First-principles data

Q: What does r2SCAN+rVV10 give for a body-centered cubic V(110)/cubic GaN(110) junction?
A: The shortest distance across is 1.88 Å and the interface dipole is 0.768 eV.

Q: What does r2SCAN+rVV10 give for P63/mmc Zr(0001) on F-43m InSb(111)A (remark: this method failed a lab check: work of separation)?
A: The work of separation is 2.44 J/m².

Task: estimate the r2SCAN+rVV10 result for LaAs$_2$ (space group P2$_1$/c) (300 K).
Answer: frequency below which heat is carried (50%) 48 cm-1 and frequency below which heat is carried (90%) 110 cm-1

Task: estimate the r2SCAN meta-GGA result for Zr5SbAs2 (space group I4/mcm).
Answer: reflectance (450 nm) 43 %, reflectance (550 nm) 46 %, reflectance (633 nm) 53 % and reflectance (650 nm) 54 %

Q: What does r2SCAN+rVV10 give for BaAg$_2$GeSe$_2$S$_2$ (space group C2)?
A: The elastic constant (C44) is 21.8 GPa, the elastic constant (C55) is 21.4 GPa, the elastic constant (C66) is 18.6 GPa, the elastic constant (C15) is -11.6 GPa, the elastic constant (C25) is -9.6 GPa and the elastic constant (C35) is -12.6 GPa.

Q: What does r2SCAN meta-GGA give for CaMg$_2$In (space group Pmmn)?
A: The elastic constant (C44) is 20.7 GPa, the elastic constant (C55) is 32.3 GPa and the elastic constant (C66) is 28.9 GPa.

Task: estimate the r2SCAN+rVV10 with HSE06 band edges result for Sr vacancy in Sr3AlP3 (space group Cmce) (site 8f at 0 0.17 0.15, in the growth that favours it most).
Answer: formation energy with Fermi level in mid gap 2.27 eV

Q: What does r2SCAN meta-GGA give for VRuRhGa (space group P4mm)?
A: The electrons per atom (filled shells, V 3d) is 3.7, the band centre from the Fermi level (filled shells, V 3d) is -2.65 eV, the electrons per atom (filled shells, Ru 4d) is 7.4, the band centre from the Fermi level (filled shells, Ru 4d) is -3.15 eV, the electrons per atom (filled shells, Rh 4d) is 8.3 and the band centre from the Fermi level (filled shells, Rh 4d) is -3.43 eV.